Calculated properties

HSE06 run on NbCsB2O6 (No. 31) finished: computed bandgap = 4.74 eV
HSE06 run on GaLuO3 (No. 194) finished: magnetic moment per atom = 0.00 Bohr magnetons per atom
rVV10 run on SnSb2Te4, sheet, two layers, turned 180°, Te over a deeper Te finished: adhesion energy between the two layers = 0.408 J m⁻²
r2SCAN+rVV10 run on U2O5 (No. 55) finished: magnetic moment per atom = 0.00 Bohr magnetons per atom